tetragonal SnPd2La2 (P4/mbm) by r2SCAN -> energy above hull 0.0 meV/atom, cohesive energy 4.82 eV/atom, states at Fermi level 0.52 per eV per atom, unenhanced Sommerfeld coefficient 6.10 mJ/(mol K²), density 8.17 g/cm³, formation energy with spin-orbit coupling -0.949 eV/atom
orthorhombic SnAgCa (Imm2) by r2SCAN -> energy above hull 0.0 meV/atom, cohesive energy 3.30 eV/atom, states at Fermi level 0.25 per eV per atom, unenhanced Sommerfeld coefficient 1.77 mJ/(mol K²), density 5.99 g/cm³, formation energy with spin-orbit coupling -0.567 eV/atom